Q: What does DFT-r2SCAN give for Zr2CoIr [Amm2]?
A: The magnetic moment per atom is 0.0 μB/atom.

Q: What does DFT-r2SCAN give for orthorhombic CoRh6Pt5 [Immm]?
A: The magnetic moment per atom is 0.5 μB/atom.

Q: What does r2SCAN+U give for monoclinic AgCoTeO6 [Cc]?
A: The magnetic moment per atom is 0.0 μB/atom.

Task: estimate the DFT-r2SCAN result for tetragonal ZrFeCoGe2 [I-4m2].
Answer: magnetic moment per atom 0.0 μB/atom

Task: estimate the r2SCAN+rVV10 result for orthorhombic Ba2ZnPuS5 [Cmc21].
Answer: magnetic moment per atom 0.4 μB/atom

Task: estimate the DFT (LDA) result for tetragonal Mn2Au3 [I4/mmm].
Answer: magnetic moment per atom 1.6 μB/atom

Task: estimate the DFT-r2SCAN result for orthorhombic VCr5Mn6 [Cmmm].
Answer: magnetic moment per atom 0.3 μB/atom

Q: What does DFT-r2SCAN give for cubic Gd4IrIn [F-43m]?
A: The magnetic moment per atom is 0.6 μB/atom.

Q: What does DFT-r2SCAN give for Ta3CrGa2C2 [P3m1]?
A: The magnetic moment per atom is 0.0 μB/atom.

Q: What does DFT-r2SCAN give for orthorhombic Zn2Sc2O5 [Pnnm]?
A: The magnetic moment per atom is 0.0 μB/atom.

Task: estimate the DFT-HSE06 result for monoclinic FeCo2Pt5Ni2(110) [P2/m] (film 6.9 angstroms in thickness).
Answer: magnetic moment per atom 1.2 μB/atom

Task: estimate the r2SCAN+U result for triclinic Cs3MnO3 [P-1].
Answer: magnetic moment per atom 0.0 μB/atom

Q: What does r2SCAN+U give for tetragonal Ac2CuRuO6 [I4/m]?
A: The magnetic moment per atom is 0.0 μB/atom.

Q: What does r2SCAN+rVV10 give for Ba6Ag2Al [Fmmm]?
A: The magnetic moment per atom is 0.0 μB/atom.

Q: What does r2SCAN+U give for cubic Fr2LiPuBr6 [Fm-3m]?
A: The magnetic moment per atom is 0.5 μB/atom.

Task: estimate the DFT-r2SCAN result for tetragonal Ag2RuF6 [P4/mnc].
Answer: magnetic moment per atom 0.0 μB/atom

Q: What does r2SCAN+rVV10 give for Cs4CuP2Cl12 [C2/m]?
A: The magnetic moment per atom is 0.0 μB/atom.

Task: estimate the DFT (LDA) result for L10 VRh (fixed VPt cell).
Answer: magnetic moment per atom 0.0 μB/atom

Q: What does r2SCAN+rVV10 give for Ti3SiN [Cmcm]?
A: The magnetic moment per atom is 0.0 μB/atom.

Q: What does DFT-r2SCAN give for VPd9Sn2 [P4/mmm]?
A: The magnetic moment per atom is 0.0 μB/atom.

Task: estimate the DFT-r2SCAN result for trigonal BaPtRuO6 [P312].
Answer: magnetic moment per atom 0.2 μB/atom

Task: estimate the DFT-r2SCAN result for tetragonal MnAu9Cu2 [P4/mmm] (under 5 GPa).
Answer: magnetic moment per atom 0.4 μB/atom

Task: estimate the optPBE-vdW result for tetragonal EuLi4P3 [P4/mmm].
Answer: magnetic moment per atom 0.8 μB/atom

Q: What does r2SCAN+U give for orthorhombic MgMo2O5 [Cmcm]?
A: The magnetic moment per atom is 0.0 μB/atom.

Q: What does DFT-r2SCAN give for full-Heusler Ni2MnSn?
A: The magnetic moment per atom is 1.1 μB/atom.
Experimentally, Ni2MnSn (Fm-3m) has a saturation moment per atom of 1.01 μB (Heusler, 10 K).

Q: What does r2SCAN+rVV10 give for tetragonal Ba2US6 [P42/nmc]?
A: The magnetic moment per atom is 0.2 μB/atom.

Task: estimate the BEEF-vdW result for trigonal manganese diiodide [P-3m1] (remark: in its own antiferromagnetic order).
Answer: magnetic moment per atom 0.0 μB/atom

Q: What does DFT-PBEsol give for monoclinic MnCr2Co3 [C2/m] (fixed MnPt2Co3 cell) (remark: doubtful)?
A: The magnetic moment per atom is 0.1 μB/atom.

Task: estimate the DFT-r2SCAN result for LaFe2Zn2C [P4/mmm] (on the lattice of LaRu2Zn2C).
Answer: magnetic moment per atom 0.8 μB/atom

Q: What does HSE06+D3 give for chalcopyrite CdSiSb2?
A: The magnetic moment per atom is 0.0 μB/atom.

Q: What does DFT-r2SCAN give for Zn2NiTi3O9 [P-3] (remark: the magnetic order is undecided)?
A: The magnetic moment per atom is 0.1 μB/atom.

Task: estimate the DFT-PBEsol result for trigonal Zr4VFe6Al [P-3m1].
Answer: magnetic moment per atom 0.0 μB/atom